First-principles data

| crystal | symmetry | method | result |
|---|---|---|---|
| Ba2TiIrO6 | No. 225 | DFT (r2SCAN) | highest NQR line (O) 1.73 MHz |
| Fr2LaAgBr6 | No. 225 | r²SCAN+rVV10 | highest NQR line (Br) 35.8 MHz |
| TiFeCo2Ir2Ga2 | No. 115 | DFT (r2SCAN) | highest NQR line (Co) 0.778 MHz |
| Cs2LiAlBr6 | No. 225 | r²SCAN+rVV10 | highest NQR line (Br) 102 MHz |
| Ti2MnIr2CuGa2 | No. 115 | DFT (r2SCAN) | highest NQR line (Mn) 1.38 MHz; field gradient Vzz (Cu) 3.97 ×10²¹ V/m²; field gradient's asymmetry (Cu) 0.00; quadrupole coupling size (Cu) 21.1 MHz; highest NQR line (Cu) 10.6 MHz |
| Y2CdS4 thiospinel | - | r²SCAN+rVV10 | highest NQR line (S) 4.86 MHz |
| Sr2HfTaO6 | No. 225 | DFT (r2SCAN) | highest NQR line (O) 0.130 MHz |